DFT results

According to r²SCAN+rVV10, a small hole polaron in anti-CdCl2-type Cs$_{2}$O (R-3m, rhombohedral) has a trapping energy of 0.23 eV, a level energy relative to the VBM (E − E$_{VBM}$) of 0.63 eV, a lattice distortion energy of 0.40 eV and a hopping energy barrier E$_{hop}$ of 0.04 eV.